{"formula": "BaGeSi₃O₉", "sg": "No. 40", "xc": "DFT-r2SCAN", "net magnetic moment μ [μB/atom]": 0.00}